Calculated properties

When a-SiO$_2$/largely crystalline HfO$_2$ with a dipole layer of mixed oxide, 50% Mo plus 50% Ta is calculated with r2SCAN (remark: a learned potential made the glass), the change in thickness on adding the layer is 3.943 Å.